[r2SCAN+rVV10] Cd4S2SeTe [Pm]: volume of the conventional unit cell = 186.4 Å³, number of formula units Z = 1, volume per atom = 23.30 Å³
[PBE] GaIn2NAs2 [I-4m2]: conventional cell volume = 271.4 Å³, number of atoms in the cell = 12, volume per atom = 22.62 Å³
[r²SCAN] Nd2EuVSe6 [Pnn2]: unit cell volume = 996.0 Å³, number of atoms in the cell = 40
[SevenNet-0 (machine-learned potential)] Ti3SiSe8 [C2/m]: unit cell volume (24 atoms) = 523.2 Å³
[PBEsol] Zr2Fe [Cmcm]: unit cell volume (Z = 4) = 210.6 Å³
[TM] La2Ru2Ga [C2/c]: unit cell volume = 429.5 Å³, number of atoms in the cell = 20
[HSE06] NbCu2Au15In2 [Pm]: volume of the conventional unit cell = 347.0 Å³, number of atoms in the cell = 20, volume per atom = 17.35 Å³
[r2SCANh] Cu16CdGa15Se16S15At [P1]: cell volume V = 1320 Å³, number of atoms in the cell = 64
[r²SCAN] Sr2HgH6 [I4/mmm]: unit-cell volume (Z = 2) = 234.8 Å³, volume per atom = 13.04 Å³
[PBEsol] InLuGe2O7 [C2/m]: conventional cell volume = 581.9 Å³, number of atoms in the cell = 44
[r²SCAN] VCoGa [P-62m]: cell volume V = 110.7 Å³, number of formula units Z = 3
[r²SCAN] KLi2BaTe4 [I4mm]: unit cell volume (Z = 2) = 505.3 Å³
[HSE06] RbFeTe2 [I-4m2]: unit-cell volume (8 atoms) = 275.1 Å³
[MACE-MPA-0 (machine-learned potential)] ordered Hf0.5Zr0.5Se2 [R-3m]: conventional cell volume (hexagonal axes) = 395.9 Å³, number of atoms in the cell = 18, volume per atom = 21.99 Å³
[PET-OMAD-S (machine-learned potential)] HfWO5 [Cm]: conventional cell volume = 197.5 Å³, number of formula units Z = 2
[PBEsol] AgAu3Ga3 [Fmm2]: unit cell volume = 475.1 Å³, number of formula units Z = 4
[PBEsol] BaTi4S8 [R-3m]: unit cell volume (hexagonal axes) = 894.3 Å³, number of atoms in the cell = 39
[PBEsol] Ti5Ta4Co [P4/mmm]: unit-cell volume (10 atoms) = 160.9 Å³
[r²SCAN] ordered In0.2Ga0.8Sb [I-4m2]: unit cell volume (20 atoms) = 601.2 Å³
[SevenNet-0 (machine-learned potential)] RbTlAu2I4 [I222]: unit-cell volume = 733.5 Å³, number of formula units Z = 2
[HSE06] Ga2SeTe2 [Imm2]: cell volume = 303.4 Å³, number of formula units Z = 2, volume per atom = 30.34 Å³
[SevenNet-0 (machine-learned potential)] NdSb2O4I [P4/mmm]: cell volume = 147.6 Å³, number of atoms in the cell = 8
[r²SCAN] Cu2GaS3 [Imm2]: unit cell volume = 218.3 Å³, number of formula units Z = 2
[PBEsol] zinc-blende GaP [F-43m]: volume of the conventional unit cell (8 atoms) = 160.8 Å³